With r²SCAN, we obtain for Y3Mg7Ru (space group P6_3/mmc) a real part of the dielectric function at 633 nm of -11 and an imaginary part of the dielectric function at 633 nm of 13. Calculations on ScCu2Zn2Ga2 (space group C2/m) with r²SCAN yield a Vzz at the Sc nucleus of -1.94 ×10²¹ V/m², a quadrupole asymmetry parameter for scandium of 0.85, a magnitude of e²qQ/h at the Sc site of 10.3 MHz, a frequency of the uppermost Sc NQR line of 2.04 MHz, a Vzz at the Cu nucleus of -1.28 ×10²¹ V/m² and a quadrupole asymmetry parameter for copper of 0.68. Calculations on RuIrS4 (space group P2_1/c) with r²SCAN yield a ruthenium 4d density of states at the Fermi energy per eV per ruthenium atom of 0.37, an iridium 5d density of states at the Fermi energy per eV per iridium atom of 0.38 and a sulfur 3p density of states at the Fermi energy per eV per sulfur atom of 0.36. Calculations on Ra(PF6)2 (space group P1) with r²SCAN+rVV10 yield an atomic volume of 13.8 Å^3/atom. With r²SCAN, we obtain for CaY2Sn9 (space group P4/mmm) an imaginary part of the interband dielectric function at 0.5 eV of 83, an imaginary part of the interband dielectric function at 0.75 eV of 70, an imaginary part of the interband dielectric function at 1 eV of 71, an imaginary part of the interband dielectric function at 1.25 eV of 48, an imaginary part of the interband dielectric function at 1.5 eV of 38 and an imaginary part of the interband dielectric function at 2 eV of 23. Calculations on Nb3B4 (001) (Immm) deposited on ZnSe (110) (F-43m) with r²SCAN+rVV10 yield a shortest film–substrate distance of 2.63 Å and an interfacial dipole energy of -0.32 eV. Calculations on AgCuAlGaTe4 (space group I-4) with PET-OMat-S+D3(BJ) (machine-learned potential) yield a bulk modulus B of 52 GPa. With r²SCAN+rVV10, we obtain for the (1 0 0) surface plane of HfGaSb (space group Fdd2) a surface energy γ of 1.52 J m-2. Calculations on the (1 0 0) surface plane of Hg4Ti6Ta4O25 (space group P-1) with r²SCAN+U yield a VBM depth below vacuum of 6.41 eV. Calculations on a Ba_Cu center in BaCu2SnS4 (space group P3_121) (under the most favorable growth conditions for the defect) with r²SCAN with HSE06 band edges yield a formation energy E_f of the defect with charge +1 for a Fermi level at the top of the valence band of 1.21 eV, a formation energy E_f of the defect with charge 0 for a Fermi level at the top of the valence band of 2.58 eV and a formation energy E_f of the defect with charge -1 for a Fermi level at the top of the valence band of 3.70 eV. Calculations on VP4O12 (space group C2/m) with r²SCAN+U yield a Vzz at the V nucleus of 2.73 ×10²¹ V/m², a quadrupole asymmetry parameter for vanadium of 0.12, a magnitude of e²qQ/h at the V site of 3.44 MHz and a frequency of the uppermost V NQR line of 0.736 MHz. With r²SCAN+U and HSE06, we obtain for CrTiMoO6 (space group P4_2nm) a static k value of 54.5.